Calculated properties

When Li2GeSe3 [Cc] is calculated with PET-OMAD-S (machine-learned potential), the volume of the unit cell is 556.9 Å³ and the number of formula units Z is 4.
We ran r2SCAN meta-GGA on Ni2VTe3 [P63/mmc] and found that its cell volume is 243.1 Å³ and its number of atoms in the cell is 12.